rhombohedral barium calcium tungstate in #148
functional: r2SCAN meta-GGA
quadrupole coupling size (O): 0.159 MHz
highest NQR line (O): 0.044 MHz

monoclinic C18H32CdN6O8 in #5, F dopant on an O site, Wyckoff 4c, x = 0.07, y = 0.29, z = 0.31, at equilibrium with the competing phases the host would decompose into
functional: r2SCAN+rVV10 with HSE06 band edges
formation energy with Fermi level at valence band top (charge 0): 2.63 eV
formation energy with Fermi level at valence band top (charge -1): 7.47 eV

Ba2Mn3Sb2O2 in I4/mmm
functional: r2SCAN meta-GGA
remark: has imaginary modes; may be too low, without LO-TO splitting
highest phonon frequency: 413 cm-1

BiP2O7 in P21
functional: r2SCAN meta-GGA
plasma frequency: 1.48 eV
rms Fermi velocity: 2.12 ×10⁵ m/s
resistivity times mean free path: 52.4 ×10⁻¹⁶ Ω m²
lowest plasma frequency: 0.40 eV
highest plasma frequency: 2.13 eV
resistivity times mean free path along best axis: 27.0 ×10⁻¹⁶ Ω m²